Computed values

At the PBEsol level, Ag12Sn3Au (space group Fmm2) shows a volume of the unit cell (64 atoms) of 1137 Å³.
At the SevenNet-0 (machine-learned potential) level, UCuP2 (space group P4/nmm) shows a cell volume of 132.4 Å³ and a number of formula units Z of 2.
At the r²SCAN level, orthorhombic Cu2GeO3 (space group Pnma) shows a unit-cell volume of 270.5 Å³ and a number of formula units Z of 4.
According to PET-MAD-S 1.6 (machine-learned potential), Hg2Mg4Se3Te3 (space group P3m1) has a unit cell volume of 368.9 Å³ and a number of formula units Z of 1.
According to LAK, CuAl2-type Ta2Ni has a volume of the unit cell of 193.6 Å³, a number of atoms in the cell of 12 and a volume per atom of 16.14 Å³.
At the PBEsol level, orthorhombic Ag2NiSn (space group Pmn21) shows a cell volume of 129.0 Å³ and a number of formula units Z of 2.
At the r²SCAN level, monoclinic KCuVO4 (space group C2/c) shows a unit cell volume of 425.3 Å³, a number of formula units Z of 4 and a volume per atom of 15.19 Å³.
According to PBEsol, orthorhombic AcHg2 (space group Imma) has a cell volume V of 332.4 Å³, a number of formula units Z of 4 and a volume per atom of 27.70 Å³.
According to rigid-ion Morse (force field), orthorhombic Li8SnGeO8 (space group Amm2) has a volume of the unit cell of 367.8 Å³, a number of formula units Z of 2 and a volume per atom of 10.22 Å³.
At the SevenNet-l3i5 (machine-learned potential) level, tetragonal Pb2CrO4 (space group I4/mmm) shows a cell volume of 195.8 Å³, a number of formula units Z of 2 and a volume per atom of 13.98 Å³.
At the vdW-DF level, orthorhombic InAlO3 (space group Imma) shows a conventional cell volume (20 atoms) of 213.3 Å³.
According to PBEsol, rhombohedral Li4CdP2 (space group R-3m) has a cell volume V (hexagonal axes) of 391.8 Å³ and a number of formula units Z of 3.